compound; space group; functional; Reuss bulk modulus at 300 K by r2SCAN+U [GPa]
delafossite CuScO2; No. 166; r2SCAN+U, Reuss's bound at 300 K; 137.9